## Al$_{6}$Ca$_{2}$SrBa$_{6}$O$_{18}$ (R$\bar{3}$m), temperature: 600
Boltzmann equation in PBEsol results
phonon ⟨Γ/ω⟩ at 600 K (PBEsol, BTE): 11.10 %